First-principles data

* Cr2VO6 (P42/mnm): r2SCAN+U modulus of rigidity 115 GPa, Young's modulus (Y) 296 GPa
* Cd2GeO4 (I4/mmm): HSE06+BSE optical reflectance for 589 nm light 16.15 %, optical constant n at 589 nm 2.344